TaPdZn₂ (P4/mmm); r2SCAN+SOC; cell volume V 59.34 Å³; number of atoms in the cell 4
EuV₂PoO₈ (I-4m2); DFT (r2SCAN); unit cell volume 333.8 Å³; number of atoms in the cell 24